Crystal	Space group	System	Theory	Remark	Result	measured
FeOCl	Pmmn	on the r2SCAN+U+rVV10 structure	r2SCAN with its own U and V	-	spin moment of Fe 3.95 μB	-
berthierite (FeSb2S4)	-	-	r2SCANh	-	spin moment of Fe 3.50 μB	-
isoferroplatinum (Pt3Fe)	-	-	B3LYP	-	spin moment of Fe 3.73 μB; spin moment of Pt 0.55 μB	ordered moment = 3.3 μB (Cu3Au type, for Fe, 0 K, saturation moment)
CdCl2-type iron(II) chloride	-	-	r2SCAN+D3	D3 may have made this false	spin moment of Fe 3.53 μB	ordered moment = 4.5 μB (rhombohedral, for Fe, neutron diffraction)